Calculated properties

Crystal & Space group & System & Theory & Remark & Result \\
\hline
Pd₆In₂Bi intermetallic & P6̄2m, #189 & - & DFT (r2SCAN) & - & number of 4d electrons per palladium atom in filled states 9.4; Pd 4d-band center vs. E_F (occupied states) -2.59 eV; number of 5s electrons per indium atom in filled states 1.1; In 5s-band center vs. E_F (occupied states) -6.05 eV; number of 5p electrons per indium atom in filled states 2.0; In 5p-band center vs. E_F (occupied states) -3.29 eV \\
Ba5Mo2N7 & P-1 & (010) surface, ending in Ba over N, from the bulk band edges & hybrid DFT (HSE06) & The ionisation energy lies outside the usual range, so it may be wrong & surface IP 1.9 eV \\
Y₂PTe & R3̄m, #166 & - & DFT-PBEsol & - & mean density of states in a window of roughly ±0.2 eV centred on E_F 0.362 states/eV per atom; average Fermi velocity 6.118 10⁵ m/s; Hill shear modulus 49.70 GPa; polycrystalline Young's modulus (Hill) 123.2 GPa; elastic constant C11 142.4 GPa; elastic constant C12 38.01 GPa \\
Ag₄Au₂Ga intermetallic & P1̄, #2 & - & DFT (r2SCAN) & - & DOS at E_F 0.29 per eV per atom \\
SrAg2GeSe2S2 & C2 & - & hybrid DFT (HSE06) & - & clamped-ion dielectric permittivity ε(∞) 6.19; refractive index n 2.49; linear birefringence 0.243; sub-gap reflectivity R 0.182; clamped-ion polarisability 29.3 Å³ per formula unit \\
Mg₂B₂₄C & P4̄n2, #118 & Al substituting for C & hybrid DFT (HSE06) & - & (3+/+) CTL above the VBM 0.09 eV; (3+/+) CTL below the CBM 3.30 eV; (+/0) CTL above the VBM 0.87 eV; (+/0) CTL below the CBM 2.52 eV; (0/-) CTL above the VBM 1.52 eV; (0/-) CTL below the CBM 1.87 eV \\
MgGe₄V₈O₁₆F₈ & P1, #1 & - & r²SCAN+U & - & volume per atom 12 A^3/atom \\
NaCd₂GaSe₃S & Cm, #8 & - & DFT (r2SCAN) & - & lowest zone-center optical phonon frequency (negative if imaginary) 50.28 cm⁻¹; relative permittivity ε_r (electronic contribution, averaged over directions) 5.471; direction-averaged n(0) 2.339 \\